Calculated properties

We ran r2SCAN+rVV10 on C19H15FeNO3 [P-1, no. 2] and found that its ΔE_hull is 317 meV per atom, its E_coh per atom is 5.15 eV/atom and its density ρ is 1.65 g cm⁻³.